Crystal; Symmetry; System; Functional; Result
Mn3TeO6; R-3, rhombohedral; at a temperature of 300 K; r2SCAN+U; "cubic anharmonic force as a percentage of the harmonic force at classical thermal displacements 15; percent 4-phonon contribution to τ⁻¹ of heat-carrying phonons 8; wave-like tunneling share of κL in percent 13"
Gd4Zr3O12; P-1, triclinic; at a temperature of 600 K; r2SCAN; "cubic anharmonic force as a percentage of the harmonic force at classical thermal displacements 19; percent 4-phonon contribution to τ⁻¹ of heat-carrying phonons 18; wave-like tunneling share of κL in percent 46"
MgF2; Pbcn, orthorhombic; at a temperature of 600 K; r2SCAN; "cubic anharmonic force as a percentage of the harmonic force at classical thermal displacements 24; percent 4-phonon contribution to τ⁻¹ of heat-carrying phonons 13; wave-like tunneling share of κL in percent 14"
Ni2NbBO6; Pnma, orthorhombic; at a temperature of 300 K; r2SCAN+U; "cubic anharmonic force as a percentage of the harmonic force at classical thermal displacements 13; percent 4-phonon contribution to τ⁻¹ of heat-carrying phonons 3; wave-like tunneling share of κL in percent 5"
Sr4PdO6; R-3c, rhombohedral; at a temperature of 600 K; r2SCAN; "cubic anharmonic force as a percentage of the harmonic force at classical thermal displacements 22; percent 4-phonon contribution to τ⁻¹ of heat-carrying phonons 10; wave-like tunneling share of κL in percent 24"
BaPt(PO4)2; C2/m; at 300 K; r2SCAN; cubic anharmonic force as a percentage of the harmonic force at classical thermal displacements 13
ThSnI6; P-31c, trigonal; at a temperature of 300 K; r2SCAN+rVV10; "cubic anharmonic force as a percentage of the harmonic force at classical thermal displacements 25; percent 4-phonon contribution to τ⁻¹ of heat-carrying phonons 20; wave-like tunneling share of κL in percent 35"
beta-InSe; -; at a temperature of 600 K; r2SCAN+rVV10; "cubic anharmonic force as a percentage of the harmonic force at classical thermal displacements 27; percent 4-phonon contribution to τ⁻¹ of heat-carrying phonons 27; wave-like tunneling share of κL in percent 2"
BaCa4Cu2N4; P4/ncc, tetragonal; at a temperature of 300 K; r2SCAN; "cubic anharmonic force as a percentage of the harmonic force at classical thermal displacements 19; percent 4-phonon contribution to τ⁻¹ of heat-carrying phonons 5; wave-like tunneling share of κL in percent 10"
SrBiVO5; P-1, triclinic; at a temperature of 600 K; r2SCAN; "cubic anharmonic force as a percentage of the harmonic force at classical thermal displacements 21; percent 4-phonon contribution to τ⁻¹ of heat-carrying phonons 20; wave-like tunneling share of κL in percent 29"
ZnGeP2; P-4m2; at 300 K; r2SCAN; "cubic anharmonic force as a percentage of the harmonic force at classical thermal displacements 15; percent 4-phonon contribution to τ⁻¹ of heat-carrying phonons 11; wave-like tunneling share of κL in percent 0.00"
Sm3MnGaS7; P63, hexagonal; at a temperature of 600 K; r2SCAN; "cubic anharmonic force as a percentage of the harmonic force at classical thermal displacements 25; percent 4-phonon contribution to τ⁻¹ of heat-carrying phonons 9; wave-like tunneling share of κL in percent 27"
Nd2WO6; P212121, orthorhombic; at a temperature of 600 K; r2SCAN; "cubic anharmonic force as a percentage of the harmonic force at classical thermal displacements 21; percent 4-phonon contribution to τ⁻¹ of heat-carrying phonons 8; wave-like tunneling share of κL in percent 33"
2H-MoS2; -; at a temperature of 300 K; r2SCAN+rVV10; "cubic anharmonic force as a percentage of the harmonic force at classical thermal displacements 11; percent 4-phonon contribution to τ⁻¹ of heat-carrying phonons 2; wave-like tunneling share of κL in percent 0.00"
Zn3InAlO6; R3m, rhombohedral; at a temperature of 600 K; r2SCAN; "cubic anharmonic force as a percentage of the harmonic force at classical thermal displacements 25; percent 4-phonon contribution to τ⁻¹ of heat-carrying phonons 14; wave-like tunneling share of κL in percent 4"
MnV3S8; P63mc, hexagonal; at a temperature of 600 K; r2SCAN; "cubic anharmonic force as a percentage of the harmonic force at classical thermal displacements 26; percent 4-phonon contribution to τ⁻¹ of heat-carrying phonons 10; wave-like tunneling share of κL in percent 15"
Ba2RhTaO6; P63/mmc, hexagonal; at a temperature of 300 K; r2SCAN; "cubic anharmonic force as a percentage of the harmonic force at classical thermal displacements 14; percent 4-phonon contribution to τ⁻¹ of heat-carrying phonons 7; wave-like tunneling share of κL in percent 10"
delta-GeS2; I41/acd; at 600 K; r2SCAN+rVV10; "cubic anharmonic force as a percentage of the harmonic force at classical thermal displacements 22; percent 4-phonon contribution to τ⁻¹ of heat-carrying phonons 17; wave-like tunneling share of κL in percent 24"
Y3RhO6; R-3, rhombohedral; at a temperature of 300 K; r2SCAN; "cubic anharmonic force as a percentage of the harmonic force at classical thermal displacements 15; percent 4-phonon contribution to τ⁻¹ of heat-carrying phonons 2; wave-like tunneling share of κL in percent 4"
Sr2CaMoO6; P21/c; at 300 K; r2SCAN; "cubic anharmonic force as a percentage of the harmonic force at classical thermal displacements 16; percent 4-phonon contribution to τ⁻¹ of heat-carrying phonons 11; wave-like tunneling share of κL in percent 19"
BaSbO2Cl; Cmcm, orthorhombic; at a temperature of 600 K; r2SCAN; "cubic anharmonic force as a percentage of the harmonic force at classical thermal displacements 23; percent 4-phonon contribution to τ⁻¹ of heat-carrying phonons 13; wave-like tunneling share of κL in percent 10"
YGaO3; C2/c; at 300 K; r2SCAN; "cubic anharmonic force as a percentage of the harmonic force at classical thermal displacements 16; percent 4-phonon contribution to τ⁻¹ of heat-carrying phonons 6; wave-like tunneling share of κL in percent 7"
double perovskite K2NaAlH6; -; at a temperature of 300 K; r2SCAN; "cubic anharmonic force as a percentage of the harmonic force at classical thermal displacements 20; percent 4-phonon contribution to τ⁻¹ of heat-carrying phonons 17; wave-like tunneling share of κL in percent 4"
AsSe2; C2, monoclinic; at a temperature of 300 K; r2SCAN+rVV10; "cubic anharmonic force as a percentage of the harmonic force at classical thermal displacements 17; percent 4-phonon contribution to τ⁻¹ of heat-carrying phonons 16; wave-like tunneling share of κL in percent 11"
ZnGa2SeS3; P1, triclinic; at a temperature of 600 K; r2SCAN; "cubic anharmonic force as a percentage of the harmonic force at classical thermal displacements 25; percent 4-phonon contribution to τ⁻¹ of heat-carrying phonons 13; wave-like tunneling share of κL in percent 2"
ZnAuF6; P21/c, monoclinic; at a temperature of 300 K; r2SCAN; "cubic anharmonic force as a percentage of the harmonic force at classical thermal displacements 20; percent 4-phonon contribution to τ⁻¹ of heat-carrying phonons 10; wave-like tunneling share of κL in percent 11"
Nb2AlC MAX phase; -; at a temperature of 600 K; r2SCAN; "cubic anharmonic force as a percentage of the harmonic force at classical thermal displacements 17; percent 4-phonon contribution to τ⁻¹ of heat-carrying phonons 21; wave-like tunneling share of κL in percent 1"
Li2MnO2; P-3m1, trigonal; at a temperature of 300 K; r2SCAN+U; "cubic anharmonic force as a percentage of the harmonic force at classical thermal displacements 18; percent 4-phonon contribution to τ⁻¹ of heat-carrying phonons 10; wave-like tunneling share of κL in percent 6"
SrMg(SO4)2; R-3, rhombohedral; at a temperature of 600 K; r2SCAN; "cubic anharmonic force as a percentage of the harmonic force at classical thermal displacements 17; percent 4-phonon contribution to τ⁻¹ of heat-carrying phonons 27; wave-like tunneling share of κL in percent 38"
MgSiS3; P21/m; at 300 K; r2SCAN+rVV10; "cubic anharmonic force as a percentage of the harmonic force at classical thermal displacements 17; percent 4-phonon contribution to τ⁻¹ of heat-carrying phonons 10; wave-like tunneling share of κL in percent 3"
MoAl4; Cm, monoclinic; at a temperature of 600 K; r2SCAN; "cubic anharmonic force as a percentage of the harmonic force at classical thermal displacements 20; percent 4-phonon contribution to τ⁻¹ of heat-carrying phonons 9; wave-like tunneling share of κL in percent 23"
K2GdF5; Pnma, orthorhombic; at a temperature of 300 K; r2SCAN; "cubic anharmonic force as a percentage of the harmonic force at classical thermal displacements 23; percent 4-phonon contribution to τ⁻¹ of heat-carrying phonons 12; wave-like tunneling share of κL in percent 29"